Simulation summary

crystal & symmetry & functional & result \\
\hline
VCaF$_5$ & C2/c, #15 & r2SCAN+U & averaged Ca self-IFC 142 N/m; averaged V self-IFC 420 N/m; averaged F self-IFC 122 N/m \\
CuBaSi$_2$P$_3$ & P2$_1$/m, #11 & r2SCAN & averaged Ba self-IFC 49 N/m; averaged Cu self-IFC 73 N/m; averaged Si self-IFC 227 N/m; averaged P self-IFC 161 N/m \\
BaP$_3$ & C2/m, #12 & r2SCAN & averaged Ba self-IFC 68 N/m; averaged P self-IFC 156 N/m \\
V$_3$Sr$_2$O$_9$ & Cc, #9 & r2SCAN+U & averaged Sr self-IFC 85 N/m; averaged V self-IFC 681 N/m; averaged O self-IFC 241 N/m \\
GaTe & R3m, #160 & r2SCAN+rVV10 & averaged Ga self-IFC 130 N/m; averaged Te self-IFC 112 N/m \\
ordered SnTe$_{0.25}$S$_{0.75}$ & Pm, #6 & r2SCAN+rVV10 & averaged Sn self-IFC 77 N/m; averaged Te self-IFC 87 N/m; averaged S self-IFC 81 N/m \\
ZnAg$_2$BaF$_8$ & P$\bar{1}$, #2 & r2SCAN & averaged Ag self-IFC 220 N/m; averaged Ba self-IFC 105 N/m; averaged Zn self-IFC 150 N/m; averaged F self-IFC 89 N/m \\
ZrCs$_4$O$_4$ & P2$_1$/c, #14 & r2SCAN+rVV10 & averaged Cs self-IFC 43 N/m; averaged Zr self-IFC 505 N/m; averaged O self-IFC 131 N/m \\
AlCaH$_5$ & P2$_1$/c, #14 & r2SCAN & averaged Ca self-IFC 89 N/m; averaged Al self-IFC 245 N/m; averaged H self-IFC 76 N/m \\
CuBa$_2$TeO$_6$ & I4/mmm, #139 & r2SCAN & averaged Ba self-IFC 115 N/m; averaged Cu self-IFC 146 N/m; averaged Te self-IFC 662 N/m; averaged O self-IFC 166 N/m \\
D03 AlCu$_3$ & - & r2SCAN & averaged Cu self-IFC 107 N/m; averaged Al self-IFC 127 N/m \\
MgHfN2 & I41/amd & r2SCAN & averaged Mg self-IFC 142 N/m; averaged Hf self-IFC 310 N/m; averaged N self-IFC 222 N/m \\
GaDy$_3$O$_6$ & Cmc2$_1$, #36 & r2SCAN & averaged Dy self-IFC 249 N/m; averaged Ga self-IFC 366 N/m; averaged O self-IFC 194 N/m \\
HgCd3O4 & Pmn21 & r2SCAN & averaged Hg self-IFC 92 N/m; averaged Cd self-IFC 143 N/m; averaged O self-IFC 141 N/m \\
K$_2$GeSe$_3$ & P$\bar{1}$, #2 & r2SCAN+rVV10 & averaged K self-IFC 27 N/m; averaged Ge self-IFC 218 N/m; averaged Se self-IFC 99 N/m \\
InScAg$_2$Se$_4$ & I$\bar{4}$, #82 & r2SCAN+rVV10 & averaged Ag self-IFC 48 N/m; averaged Sc self-IFC 156 N/m; averaged In self-IFC 137 N/m; averaged Se self-IFC 116 N/m \\
Ca$_2$N$_2$S & C2/c, #15 & r2SCAN & averaged Ca self-IFC 96 N/m; averaged N self-IFC 351 N/m; averaged S self-IFC 100 N/m \\
BiYO$_3$ & R$\bar{3}$, #148 & r2SCAN & averaged Y self-IFC 224 N/m; averaged Bi self-IFC 197 N/m; averaged O self-IFC 134 N/m \\
KBaPO4 & Pnma & r2SCAN & averaged K self-IFC 38 N/m; averaged Ba self-IFC 111 N/m; averaged P self-IFC 998 N/m; averaged O self-IFC 299 N/m \\
Mn11Pd21 & P4/mmm & r2SCAN & averaged Mn self-IFC 99 N/m; averaged Pd self-IFC 133 N/m \\
PrLiO$_2$ & P2$_1$/c, #14 & r2SCAN & averaged Li self-IFC 78 N/m; averaged Pr self-IFC 230 N/m; averaged O self-IFC 134 N/m \\
Ba$_3$SiS$_5$ & Pnma, #62 & r2SCAN+rVV10 & averaged Ba self-IFC 68 N/m; averaged Si self-IFC 330 N/m; averaged S self-IFC 118 N/m \\
Mg4P6N12S & I-43m & r2SCAN & averaged Mg self-IFC 155 N/m; averaged P self-IFC 795 N/m; averaged N self-IFC 463 N/m; averaged S self-IFC 125 N/m \\
ordered ZnSe$_{0.75}$S$_{0.25}$ & R3m, #160 & r2SCAN & averaged Zn self-IFC 102 N/m; averaged Se self-IFC 148 N/m; averaged S self-IFC 135 N/m \\